At the r2SCAN meta-GGA level, orthorhombic HfNbSb [Pnma] shows an interband contribution to ε2 at 3 eV of 14 and an interband contribution to ε2 at 5 eV of 9.0. According to r2SCAN meta-GGA, tetragonal VRu5Ga4 [P4/mmm] has an interband contribution to ε2 at 3 eV of 19 and an interband contribution to ε2 at 5 eV of 7.8. At the r2SCAN meta-GGA level, orthorhombic BaRhZn2 [Cmcm] shows an interband contribution to ε2 at 3 eV of 8.6 and an interband contribution to ε2 at 5 eV of 4.2. According to r2SCAN meta-GGA, tetragonal Pt2CuB2 [I4/mmm] has an interband contribution to ε2 at 0.5 eV of 11, an interband contribution to ε2 at 0.75 eV of 18, an interband contribution to ε2 at 1 eV of 5.7, an interband contribution to ε2 at 1.25 eV of 5.9, an interband contribution to ε2 at 1.5 eV of 12 and an interband contribution to ε2 at 2 eV of 19. At the r2SCAN meta-GGA level, cubic ThTl3 [Pm-3m] shows an interband contribution to ε2 at 3 eV of 10 and an interband contribution to ε2 at 5 eV of 7.6. At the r2SCAN meta-GGA level, rhombohedral V2RhC [R-3m] shows an interband contribution to ε2 at 3 eV of 19 and an interband contribution to ε2 at 5 eV of 13. At the r²SCAN+rVV10 level, monoclinic Tl8HgO4 [C2/m] shows an interband contribution to ε2 at 3 eV of 7.9 and an interband contribution to ε2 at 5 eV of 6.5. According to r2SCAN meta-GGA, tetragonal La4Sn2O [I4/mmm] has an interband contribution to ε2 at 0.5 eV of 24, an interband contribution to ε2 at 0.75 eV of 25, an interband contribution to ε2 at 1 eV of 17, an interband contribution to ε2 at 1.25 eV of 19, an interband contribution to ε2 at 1.5 eV of 17 and an interband contribution to ε2 at 2 eV of 12. At the r2SCAN meta-GGA level, orthorhombic La3Cu2Si3 [Cmcm] shows an interband contribution to ε2 at 3 eV of 12 and an interband contribution to ε2 at 5 eV of 9.1. According to r2SCAN meta-GGA, tetragonal CaRuRhGe2 [I-4m2] has an interband contribution to ε2 at 0.5 eV of 22, an interband contribution to ε2 at 0.75 eV of 15, an interband contribution to ε2 at 1 eV of 16, an interband contribution to ε2 at 1.25 eV of 17, an interband contribution to ε2 at 1.5 eV of 18 and an interband contribution to ε2 at 2 eV of 17. At the r2SCAN meta-GGA level, monoclinic Au8Sn3 [C2/m] shows an interband contribution to ε2 at 3 eV of 10 and an interband contribution to ε2 at 5 eV of 5.0.